LiN in Immm was studied in DFT (r2SCAN), where its phonon MFP at 50% of cumulative κ_L at 300 K from the Boltzmann transport equation with r2SCAN equals 19.7 nm and its four-phonon (4ph) share of scattering among the phonons responsible for heat transport at 300 K from the Peierls–Boltzmann equation in r2SCAN equals 8.1 %.
Within DFT (r2SCAN), AgIn3As2Se2 in P-4m2 is found to have a phonon MFP at 50% of cumulative κ_L at 300 K from the Boltzmann transport equation with r2SCAN of 18.2 nm and a four-phonon (4ph) share of scattering among the phonons responsible for heat transport at 300 K from the Peierls–Boltzmann equation in r2SCAN of 31.2 %.